First-principles data

Compound, Symmetry, Theory, Remark, Result
"trigonal SiO2(10-10) grown on AlF3(0001), lattice match 3", -, r2SCAN+rVV10, -, shortest nearest-neighbour distance across the interface 1.64 Å
Cr2ZrO8, P-3m1, r2SCAN+rVV10, has imaginary modes, highest lattice vibrational frequency 1098 cm⁻¹; highest zone-centre LO frequency 1096 cm⁻¹
K2SnCl2I4, "C2/m, #12", GGA-PBEsol, -, electron effective mass 0.39 m₀
LaNiCu2Ga, "Imm2, #44", r2SCAN meta-GGA, -, La 5d partial density of states at the Fermi level per eV per La atom 0.58; La 4f partial density of states at the Fermi level per eV per La atom 0.098; Ni 3d partial density of states at the Fermi level per eV per Ni atom 0.51; Cu 3d partial density of states at the Fermi level per eV per Cu atom 0.11; Ga 4s partial density of states at the Fermi level per eV per Ga atom 0.058; Ga 4p partial density of states at the Fermi level per eV per Ga atom 0.66